DFT results

HoCCl [C2/m] was studied in r2SCAN+rVV10 (remark: 4f moments left out), where its magnetic moment equals 0.0 μB per atom. RbAl2PS6 [I4cm] was studied in DFT (r2SCAN), where its magnetic moment equals 0.0 μB per atom. Within r2SCAN+D4, AgHg2AsCl2 [I-42d] is found to have a magnetic moment of 0.0 μB per atom. Within DFT (r2SCAN), Rh2FeGa [Fm-3m] is found to have a magnetic moment of 1.1 μB per atom.